Crystal & Space group & Case & Theory & Computed band gap [eV] & lab value \\
\hline
tetragonal Hf2Co & I4/mcm & - & r²SCAN & 0.00 & Hf2Co (E9_3, Fd-3m): band gap = 0 eV (a metal, no gap) \\
cubic LiMgCoPb & F-43m & - & LDA+SOC & 0.00 & - \\
L12 TiAl3 & Pm-3m & - & r²SCAN & 0.00 & TiAl3 (phase not stated): band gap = 0 eV (metallic, no gap) \\
orthorhombic AlTaPt2 & Pmm2 & constrained to the MgTaPt2 lattice & HSE06 & 0.00 & - \\
WF3 & C2/m & +2.4% biaxial strain in the (001) plane, other dimensions held & HSE06 & 1.11 & - \\
PtTh4Te4 & C2/m & - & HSE06 & 0.00 & - \\
tetragonal Cs2Hg2GeBr4 & I4/mmm & - & HSE06 & 0.24 & - \\
chalcostibite CuSbS2 & - & - & LDA & 0.62 & band gap = 1.5 eV (direct, p-type) \\